r2SCAN with HSE06 band edges run on weberite calcium pyroantimonate, antimony monovacancy, site 4d at 0.25 0.25 0.75, in the growth that favours it most finished: formation energy at the VBM for charge state +3 = 3.56 eV, formation energy at the VBM for charge state +2 = 5.03 eV, formation energy at the VBM for charge state -1 = 10.39 eV, formation energy at the VBM for charge state -2 = 12.57 eV, formation energy at the VBM for charge state -3 = 15.09 eV, formation energy at the VBM for charge state -4 = 17.43 eV